Calculated properties

## tetragonal Hf₂MnPt₉ [P4/mmm, #123]
DFT-HSE06 results
remark: other calculations of this phase find no net moment
net magnetic moment per formula unit: 5.75 μB

## rhombohedral Mn₃FeTe₆ [R3, #146]
DFT-r2SCAN results
net magnetic moment per formula unit: 7.16 μB

## tetragonal CoPt₂ [I4/mmm, #139]
v2-sregTM results
net magnetic moment per formula unit: 2.58 μB

## triclinic CuFeBr₂I₂ [P1, #1]
DFT (LDA) results
net magnetic moment per formula unit: 0.00 μB

## hexagonal rubidium monoxide (Rb₂O) [P6₃/mmc, #194]
DFT-r2SCAN results
net magnetic moment per formula unit: 0.00 μB

## tetragonal MnNiZn₄Cd₂ [P4/mmm, #123]
EV93 results
remark: another spin order may be lower
net magnetic moment per formula unit: 3.21 μB

## orthorhombic VRuCoNi [Pmmm, #47]
LDA (VWN) results
net magnetic moment per formula unit: 0.40 μB

## triclinic Mg₁₆Zn₈TeSe₁₅S₈ [P1, #1]
r2SCANh results
net magnetic moment per formula unit: 0.00 μB

## Ti4AuC2S [P-6m2]
DFT-r2SCAN results
net magnetic moment per formula unit: 0.41 μB

## hexagonal NaFe₅WO₁₁ [P6₃mc, #186]
r2SCAN+U results
net magnetic moment per formula unit: 0.00 μB

## LaTiBN [P4/nmm]
DFT-HSE06 results
remark: another spin order may be lower
net magnetic moment per formula unit: 1.76 μB

## cubic Pt₇Ni [Fm-3m, #225]
N12 results
remark: doubtful; other calculations of this phase find no net moment
net magnetic moment per formula unit: 2.01 μB